Simulation summary

Sc3Pt2Ga4 intermetallic (C2/m), (010) face, outermost layer Sc3Pt2Ga4, subsurface Sc3Pt2Ga4
functional: r2SCAN
E_surf: 1.65 J m-2

Ca2RhH5 (calcium rhodium hydride) (I4mm)
functional: r2SCAN
Bader volume averaged over Ca sites: 13.7 Å3
Bader volume averaged over Rh sites: 23.2 Å3
Bader volume averaged over H sites: 8.5 Å3

Sr2Ti3O8 (Cmm2)
functional: HSE06
net spin moment: 0.00 μB/atom

GaCu2BS4 (I-4)
functional: MGGAC
calculated minimum direct energy gap: 2.383 eV

LiThBiS (lithium thorium bismuth sulfide) (P4/nmm)
functional: r2SCAN
atomic volume: 25.0 Å^3/atom

Yb2CdSb2 (ytterbium cadmium antimonide) (Cmc21)
functional: r2SCAN+rVV10
number of electrons in occupied 5d states per Yb atom: 1.8
number of electrons in occupied 4f states per Yb atom: 13.8
band center ε_4f − E_F of occupied Yb states: -0.27 eV
number of electrons in occupied 4d states per Cd atom: 9.9
band center ε_4d − E_F of occupied Cd states: -9.87 eV
number of electrons in occupied 5s states per Sb atom: 1.4

SrTiN2 (strontium titanium nitride) (P4/nmm)
functional: r2SCAN's bands fitted to HSE06's (with spin-orbit coupling)
E_g of the adopted band structure in HSE06 with spin-orbit interaction: 1.94 eV

Hf2PdNi3Al2 intermetallic (P3m1)
functional: PBEsol+DMFT
largest long-lived d-shell local moment in the paramagnetic state: 0.045 Bohr magnetons
largest instantaneous d-shell moment m_inst: 1.019 Bohr magnetons
m*/m_band: 1.078

Ba4AgAuO6 (Cmcm), interstitial Au, in the growth that favours it most
functional: r2SCAN with HSE06 band edges
remark: further charges may be stable
ΔE_f(q = 0) with the Fermi energy at the VBM: 3.73 eV
ΔE_f(q = -1) with the Fermi energy at the VBM: 5.96 eV

Ni2PdCu6 intermetallic (P-6m2)
functional: r2SCAN
average Bader charge of Ni: -0.05 e
average Bader charge of Pd: -0.18 e
average Bader charge of Cu: 0.05 e

AuGe2Se2 (C2/m)
functional: r2SCAN+rVV10
average Bader charge of Au: -0.36 e
average Bader charge of Ge: 0.71 e
average Bader charge of Se: -0.53 e

Fe2NiCu (Pmmm)
functional: r2SCAN with spin–orbit coupling
orbital magnetic moment of nickel with spins along the b axis: 0.049 Bohr magnetons
orbital magnetic moment of copper with spins along the b axis: 0.008 Bohr magnetons
orbital moment μ_L of Ni for spins parallel to the a axis: 0.049 Bohr magnetons
orbital moment μ_L of Cu for spins parallel to the a axis: 0.010 Bohr magnetons

Ra6Bi2O11 (radium bismuth oxide) (C2/c)
functional: r2SCAN
atomic volume: 19.8 Å^3/atom

BaMnAsO6 (P312)
functional: r2SCAN+U
magnetic polarization J: 0.19 T
spin polarization at the Fermi level: 100 %

SiN2O7 (P-1)
functional: r2SCAN+rVV10
remark: the magnetic order is undecided
maximum on-site magnetic moment: 0.56 Bohr magnetons
magnetic polarization J: 0.05 T
magnetic energy difference ΔE = E_other − E_FM (lowest-energy other order): 0.0 meV per magnetic atom

BaThRbCsS4 (P2/m)
functional: HSE06
calculated band gap E_g: 3.12 eV